Computed values

half-Heusler LiZnAs (F-43m) / r2SCAN+SOC / intrinsic Seebeck coefficient at 600 K -514 μV K⁻¹ / intrinsic Seebeck coefficient at 900 K -280 μV K⁻¹
C10H6Br2O2 (P2_1/c, monoclinic) / r2SCAN+rVV10 / 2p orbital population per C atom (occupied states) 2.6 / occupied C 2p band center relative to the valence band maximum -4.76 eV / 1s orbital population per H atom (occupied states) 0.7 / occupied H 1s band center relative to the valence band maximum -5.59 eV / 2p orbital population per O atom (occupied states) 4.4 / occupied O 2p band center relative to the valence band maximum -3.96 eV
Ga5Ti2Zr (I4/mmm, tetragonal) / r2SCAN / first-neighbor distance r(Ti–Ga) 2.70 Å / first-neighbor distance r(Zr–Ga) 2.80 Å
Ba2BN2H (Pnma) / r2SCAN / principal EFG component V_zz at the B site -3.41 ×10²¹ V/m² / B quadrupolar asymmetry parameter η_Q 0.01 / magnitude of e²qQ/h at the B site 3.35 MHz / highest NQR transition frequency for B 1.67 MHz / principal EFG component V_zz at the H site 0.065 ×10²¹ V/m² / H quadrupolar asymmetry parameter η_Q 0.87
Rh2Sc3Si4 (C2/m, monoclinic) / r2SCAN / absorptive part ε_2 of the interband dielectric function averaged from 800 to 2500 nm 31
PtCoFe10 (P-1, triclinic) / r2SCAN / theoretical density 9.336 g cm⁻³ / average nearest-neighbour interatomic distance 2.466 Å / unit cell dimension a 4.797 Å / b lattice parameter 5.776 Å / lattice constant c 6.288 Å / mean Pt-site bond distance (CN = 8) 2.546 Å
Zn4Ni2Sc (I4/mmm, tetragonal) / r2SCAN / lightness in the CIE L*a*b* color space 75 / CIELAB a* 4 / CIE b* -2 / metric chroma C*_ab 5
PbS2O3 (Pbca, orthorhombic) / r2SCAN+rVV10 / hull distance 81 meV per atom / cohesive energy per atom 4.17 eV atom⁻¹ / theoretical density 5.39 g cm⁻³ / DFT+SOC formation energy -1.150 eV atom⁻¹ [experiment: density 5.18 g/cm³ (298 K), formation enthalpy -161.1 kcal/mol (298 K)]
KAgO (101) (I4/mmm) grown on AlN (11-20) (P6_3mc) / r2SCAN+rVV10 / work of separation 0.98 J/m2 / d_min (film–substrate) 1.80 Å / interface dipole potential -2.15 eV
amorphous As26S74 / a learned potential / mass per unit volume 2.623 g cm⁻³ / atom density 36.568 atoms/nm³ / average coordination number 2.258
ordered In0.5Ga0.5S0.75Se0.25 (P3m1, trigonal), pressure: 1.5 GPa / PET-MAD-S 1.6+D3(BJ) (machine-learned potential) / volume 24 Å³ per atom
In6P3As2Sb (P3m1, trigonal) / GFN1-xTB (tight binding) / volume 28 Å³ per atom
CdCaCs2Br6 (P-3m1, trigonal) / r2SCAN+rVV10 / average volume of cesium atoms by Bader partitioning 40.3 Å3 / average volume of calcium atoms by Bader partitioning 13.1 Å3 / average volume of cadmium atoms by Bader partitioning 16.7 Å3 / average volume of bromine atoms by Bader partitioning 39.4 Å3
P4SO6 (P21/c), at 3 GPa / LDA / hole effective mass (harmonic mean over directions) 0.676 m₀
Zr2MgN (R-3m, rhombohedral), (0001)-oriented surface, terminated by Zr over N / r2SCAN / work function Φ 4.5 eV
tin(II) oxalate (SnC2O4) (C2/c, monoclinic), conduction electrons / r2SCAN+SOC (remark: The electrons are so heavy that they may hop rather than move in bands, which the calculation assumes) / Seebeck coefficient at 600 K and a carrier concentration of 1e+18 cm⁻³ -802 μV K⁻¹ / Seebeck coefficient at 600 K and a carrier concentration of 1e+19 cm⁻³ -604 μV K⁻¹ / Seebeck coefficient at 600 K and a carrier concentration of 1e+20 cm⁻³ -406 μV K⁻¹ / Seebeck coefficient at 600 K and a carrier concentration of 1e+21 cm⁻³ -208 μV K⁻¹
NiBeGe2O6 (C2/c, monoclinic) / HSE06 / calculated direct gap E_g^dir 4.82 eV
double perovskite ZnUBa2O6 / r2SCAN / calculated VBM–CBM gap 2.0 eV
ordered RbYTe0.5Se1.5 (P3m1, trigonal) / HSE06 / calculated VBM–CBM gap 2.0 eV
Mg5B3O9F (Pnma, orthorhombic), point defect Cl(O), Wyckoff 8d, x = 0.01, y = 0.14, z = 0.81, optimal growth conditions for forming this defect / r2SCAN with HSE06 band edges / defect formation energy E^f for a mid-gap Fermi level 2.15 eV
ordered In0.5Ga0.5Te (P4/mmm, tetragonal), pressure: 3 GPa / MVS (remark: doubtful) / average Fermi velocity 7.888 10⁵ m/s
La2MnRhO6 (C2/m) / r2SCAN+U / electron effective mass along c 0.73 m₀ / electron mass parallel to the b-axis 1.6 m₀
Co3Ni2CuS8 (R3m, rhombohedral) / r2SCAN / principal EFG component V_zz at the Cu site -0.09 ×10²¹ V/m² / Cu quadrupolar asymmetry parameter η_Q 0.00 / magnitude of e²qQ/h at the Cu site 0.492 MHz / highest NQR transition frequency for Cu 0.246 MHz / principal EFG component V_zz at the Co site -2.84 ×10²¹ V/m² / Co quadrupolar asymmetry parameter η_Q 0.17
L12 InMg3 / r2SCAN / absorptive part of the interband relative permittivity at 3 eV 6.2 / absorptive part of the interband relative permittivity at 5 eV 1.0
MoW2Nb6 (C2/m, monoclinic) / r2SCAN / average volume of niobium atoms by Bader partitioning 16.2 Å3 / average volume of tungsten atoms by Bader partitioning 19.9 Å3 / average volume of molybdenum atoms by Bader partitioning 17.3 Å3
Co2Pt4CuAu (P4mm) / r2SCAN / theoretical density 17 g cm⁻³
CaNiP2O7 (P-1), at 300 K / r2SCAN+U / cubic-to-harmonic force ratio in percent at classical thermal displacements 13 / percentage of the inverse lifetime of heat-carrying phonons due to four-phonon collisions 14 / 100 × κ_C/(κ_P + κ_C) 24
ScZnAl2 (P4/mmm) / r2SCAN / resistivity temperature coefficient α at 300 K 0.39 % per K / resistivity ρ at T = 77 K 0.82 μΩ·cm / 300 K resistivity of a 8 nm line along the most conductive of the three axes 20 μΩ·cm / current-weighted average electron MFP ⟨ℓ⟩ at 300 K 20 nm / Drude relaxation time at 300 K 21 fs / Wiedemann–Franz electronic thermal conductivity at 300 K 97 W m-1 K-1
Sc2HfS5 (Cmcm), holes / r2SCAN+SOC / Seebeck coefficient at 600 K and a carrier concentration of 1e+18 cm⁻³ 567 μV K⁻¹ / Seebeck coefficient at 600 K and a carrier concentration of 1e+19 cm⁻³ 370 μV K⁻¹ / Seebeck coefficient at 600 K and a carrier concentration of 1e+20 cm⁻³ 185 μV K⁻¹ / Seebeck coefficient at 600 K and a carrier concentration of 1e+21 cm⁻³ 63 μV K⁻¹
Sm2Ce2C2I2Br3 (C2/m, monoclinic) / r2SCAN+rVV10 / M_tot (excl. Sm 4f) 2.14 μB per formula unit / μ_0M excluding Sm 4f moments 0.080 T / Fermi-level spin polarization in percent (Sm 4f moments excluded) 8.0
LaBS3 (P2_1/m, monoclinic) / r2SCAN / 1D u_rms(La) at 0 K 0.041 Å / 1D u_rms(B) at 0 K 0.061 Å / 1D u_rms(S) at 0 K 0.058 Å
W2Nd2O9 (P2_1/c, monoclinic) / HSE06 (remark: 4f levels left out) / calculated VBM–CBM gap 4.8 eV